First-principles data

Y4C2SbS in P-6m2 was studied in r²SCAN, where its resistivity times mean free path along worst axis equals 370 ×10⁻¹⁶ Ω m².
Within r²SCAN, Sr2InSn5 in Immm is found to have a resistivity times mean free path along worst axis of 13.9 ×10⁻¹⁶ Ω m².
Within r²SCAN, Ho2Ni12P7 in P-6 is found to have a resistivity times mean free path along worst axis of 60.0 ×10⁻¹⁶ Ω m².
Within r²SCAN, NiCo2IrSe8 in P2/m is found to have a resistivity times mean free path along worst axis of 70.5 ×10⁻¹⁶ Ω m² and a spin polarisation of current of 66 %.